CGaTaTi (P-3m1) / MACE-MPA-0 (machine-learned potential) / cell volume: 113.0 Å³ / number of formula units Z: 2
Cs2I6Th (Fm-3m) / PBEsol / conventional cell volume (36 atoms): 1682 Å³
Zn3CdSTe3 (Cm) / HSE06 / cell volume: 446.5 Å³ / number of formula units Z: 2
As4BaSn4Sr (P2/m) / rVV10 / unit cell volume: 302.4 Å³ / number of formula units Z: 1
CdHg2Te3 (P-3m1) / MACE-MPA-0 (machine-learned potential) / cell volume (6 atoms): 176.3 Å³
BaSr (P-6m2) / HSEsol / cell volume V (2 atoms): 118.1 Å³
As4Ga2In3Sb (R3m) / BEEF-vdW / cell volume (hexagonal axes): 875.1 Å³ / number of atoms in the cell: 30
Cu4S4Ti (I-42m) / HSEsol / unit cell volume: 305.6 Å³ / number of formula units Z: 2
MoSnTe4 (P2/m) / r2SCAN / cell volume: 180.1 Å³ / number of atoms in the cell: 6
Ag3AsS4 (Pmn2_1) / HSE06+D3 / unit cell volume (Z = 2): 347.5 Å³
BaLu2Se4 (Cmcm) / r2SCAN / unit cell volume (28 atoms): 785.4 Å³
Sr2YSbO6 (P21/c) / HSE06 / unit-cell volume: 279.5 Å³ / number of atoms in the cell: 20
Hg2Mg4Se3Te3 (P3m1) / RPBE+D4+SOC / unit-cell volume: 360.6 Å³ / number of formula units Z: 1 / volume per atom: 30.05 Å³
Sc8IrAu2 (C2/m) / r2SCAN / conventional cell volume (22 atoms): 465.1 Å³
AlNi (P-6m2) / PBE / cell volume: 25.19 Å³ / number of atoms in the cell: 2
AlMo2Rh (Pmmm) / r2SCAN / cell volume V (4 atoms): 59.04 Å³